Calculations on Al on Mg's site in Mg2ZnSe2S [Cmc21] with r2SCAN with HSE06 band edges yield a unpaired electrons (charge +1) of 0.00, a unpaired electrons (charge 0) of 1 and a unpaired electrons (charge -1) of 0.00. Calculations on Al on Sn's site in Hf3SnO8 [P2] with r2SCAN with HSE06 band edges yield a unpaired electrons (charge +2) of 1, a unpaired electrons (charge +1) of 0.00, a unpaired electrons (charge 0) of 1 and a unpaired electrons (charge -1) of 0.00. With r2SCAN with HSE06 band edges, we obtain for H in an interstitial position in ZnPdF6 [#148] a unpaired electrons (charge +1) of 0.00, a unpaired electrons (charge 0) of 1 and a unpaired electrons (charge -1) of 2. With r2SCAN with HSE06 band edges, we obtain for H in an interstitial position in Ba4PtTi2O10 [#64] a unpaired electrons (charge +1) of 0.00, a unpaired electrons (charge 0) of 1 and a unpaired electrons (charge -1) of 0.00.